tetragonal NiPdCu4 (P4/mmm) | r²SCAN (remark: metallic, and in good metals electrons carry most of the heat) | electronic heat conductivity λ_e at room temperature by the Wiedemann–Franz–Lorenz law 270 W m-1 K-1 | ratio of bulk to shear moduli (K/G) 4.18 | longitudinal wave velocity 4.88 km s⁻¹ | v_t 2.08 km s⁻¹ | average speed of sound 2.35 km s⁻¹ | T_D 307 K | κ_min 0.97 W m-1 K-1
tetragonal Sc2ZrSnN (P4/mmm) | r²SCAN | electron occupation of the 5p subshell per tin atom 3.2 | E_F-referenced center of mass of the occupied Sn 5p partial DOS -3.23 eV | electron occupation of the 2p subshell per nitrogen atom 4.2 | E_F-referenced center of mass of the occupied N 2p partial DOS -4.85 eV
hexagonal VMnB (P-62m) | r²SCAN | shear modulus 217 GPa | Young's modulus E 525 GPa | transverse contraction ratio 0.21 | density 6.85 g/cm³ | incompressibility K 302 GPa | universal elastic anisotropy index 0.04
hexagonal LiLa3SnS7 (P6_3) | r²SCAN | electron eff. mass (ab plane) 4.2 m_e | electron effective mass m_e* along the c direction 0.61 m_e